Simulation summary

Compound, Symmetry, Theory, Result
NbRuCuSn, "F-43m, cubic", r²SCAN, cell volume V 252.8 Å³; number of atoms in the cell 16; volume per atom 15.80 Å³
NbSi, Cmmm, PBE, cell volume V 63.44 Å³; number of atoms in the cell 4
ordered Sn0.125Ge0.125Si0.75, "P-42m, tetragonal", MACE-MPA-0 (machine-learned potential), cell volume V (8 atoms) 180.4 Å³
Cd5Hg3S8, P3m1, PBEsol, cell volume V 401.3 Å³; number of formula units Z 1; volume per atom 25.08 Å³